Calculated properties

ErAuAg (I4mm, no. 107) was studied in PBEsol (remark: another spin order may be lower), where its net magnetic moment equals 2.55 μB per formula unit. Within r2SCAN, BaMg₂Rh₂ (I4/mmm, no. 139) is found to have a net magnetic moment of 0.00 μB per formula unit. PdRhCo₄Pt₂ (P2/m, no. 10) was studied in PBEsol (remark: another spin order may be lower), where its net magnetic moment equals 8.81 μB per formula unit. Within r2SCAN, LaNi2B2C (I4/mmm) is found to have a net magnetic moment of 0.00 μB per formula unit. Ba₂CaAl₃Si₃ (P3̄1m, no. 162) was studied in r2SCAN, where its net magnetic moment equals 0.00 μB per formula unit. Within r2SCAN+rVV10, W₃MoSe₂S₆ (P6₃/mmc, no. 194) is found to have a net magnetic moment of 0.00 μB per formula unit. Within r2SCAN+rVV10, RbMn2AsS (Cmmm) is found to have a net magnetic moment of 0.00 μB per formula unit. FeCo2Pd (P4mm) was studied in HLE17 (remark: another spin order may be lower), where its net magnetic moment equals 6.61 μB per formula unit. Within mBEEF, Fe₂Ni₁₀AsP (I4/mmm, no. 139) (remark: another spin order may be lower) is found to have a net magnetic moment of 10.19 μB per formula unit. CrSiO₄ (Cmmm, no. 65) was studied in PBEsol (remark: another spin order may be lower), where its net magnetic moment equals 2.00 μB per formula unit. Within r2SCAN+U, BaCaVO(PO₄)₂ (P2₁/c, no. 14) is found to have a net magnetic moment of 1.00 μB per formula unit. V₅MnRu₆ (Cmmm, no. 65) was studied in PBEsol (remark: not the ground state), where its net magnetic moment equals 4.63 μB per formula unit. Ca₃Ga₂Sn₂ (Immm, no. 71) was studied in r2SCAN, where its net magnetic moment equals 0.00 μB per formula unit. Within r2SCAN, Tl₂Ni₃Fe₃Te₆ (P1, no. 1) is found to have a net magnetic moment of 0.00 μB per formula unit. Co₆OF₁₁ (Cm, no. 8) was studied in r2SCAN+U, where its net magnetic moment equals 1.00 μB per formula unit. Within r2SCAN+U, LiPbPuCl6 (P-31c) is found to have a net magnetic moment of 5.00 μB per formula unit. CoPd₉Tl₂As₂ (Cmm2, no. 35) was studied in PBEsol (remark: the magnetic order is undecided), where its net magnetic moment equals 0.45 μB per formula unit. Within HSE06, MgZnPbMnO₆ (R3, no. 146) (remark: another spin order may be lower) is found to have a net magnetic moment of 3.0 μB per formula unit. ZrTaN₃ (Pnma, no. 62) was studied in r2SCAN, where its net magnetic moment equals 0.00 μB per formula unit. Within HSE06, Bi₂W₃O₁₂ (P2₁/c, no. 14) is found to have a net magnetic moment of 0.00 μB per formula unit. 1T-VSe2 (P-3m1) was studied in r2SCAN+rVV10, where its net magnetic moment equals 1.08 μB per formula unit. Within r2SCAN+rVV10, Sb₃AsTe₂ (P3̄m1, no. 164) is found to have a net magnetic moment of 0.00 μB per formula unit. NaLaO₂ (sodium lanthanum oxide) (R3̄m, no. 166) was studied in r2SCAN+rVV10, where its net magnetic moment equals 0.00 μB per formula unit. Within r2SCAN+U, La2TiVO6 (C2/m) is found to have a net magnetic moment of 0.00 μB per formula unit.